DFT results

| Formula | Symmetry | Case | Method | Result | measured |
|---|---|---|---|---|---|
| W2CuAl5 | P-4m2 | element: W | r2SCAN, harmonic, at constant volume | harmonic heat capacity at 298 K by r2SCAN 173.6 J/(mol K) | - |
| Ti11Zn9Ga4 | Cmmm | - | r²SCAN | energy above hull 64 meV/atom; cohesive energy 3.49 eV/atom; states at Fermi level 0.42 per eV per atom; unenhanced Sommerfeld coefficient 24.0 mJ/(mol K²); density 6.24 g/cm³ | - |
| Hf2Al6Ge | C2/m | - | r²SCAN | energy above hull 114 meV/atom; cohesive energy 4.52 eV/atom; states at Fermi level 0.43 per eV per atom; unenhanced Sommerfeld coefficient 9.18 mJ/(mol K²); density 6.34 g/cm³; formation energy with spin-orbit coupling -0.276 eV/atom | - |
| Ba2HfO4 | I4/mmm | - | r2SCAN, harmonic | ratio of the lowest phonon gap's upper edge to its lower (1 if there is no gap) by r2SCAN 1; zero-point energy by r2SCAN 46.9 meV per atom; vibrational entropy at 298 K by r2SCAN 196.7 J/(mol K) | - |
| BaSr4Au2O8 | I4/mmm | - | r²SCAN | isochoric heat capacity (50 K) 81 J/(mol K); isochoric heat capacity (100 K) 172 J/(mol K); isochoric heat capacity (200 K) 273 J/(mol K); isochoric heat capacity (298 K) 318 J/(mol K); isochoric heat capacity (600 K) 358 J/(mol K); isochoric heat capacity (1000 K) 368 J/(mol K) | - |
| Au2SnO4 | Amm2 | - | PET-MAD, harmonic, on a structure that the potential relaxed and DFT didn't | ratio of the lowest phonon gap's upper edge to its lower (1 if there is no gap) by a learned potential 1.12; zero-point energy by a learned potential 61.7 meV per atom; vibrational entropy at 298 K by a learned potential 168.7 J/(mol K) | - |
| CuSn with iron occupying 1 out of 10 copper sites | - | - | r²SCAN | volume change on forming from the elements -4.73 %; heat of formation -0.0261 eV/atom; energy above competing phases 0.021 eV/atom | - |
| tetravanadium heptoxide (V4O7) | P-1 | - | r2SCAN+U | vibrational entropy (50 K) 4 J/(mol K); vibrational entropy (100 K) 26 J/(mol K); vibrational entropy (200 K) 99 J/(mol K); vibrational entropy (298 K) 170 J/(mol K); vibrational entropy (600 K) 333 J/(mol K); vibrational entropy (1000 K) 466 J/(mol K) | standard entropy = 218 J/(mol K) (298 K) |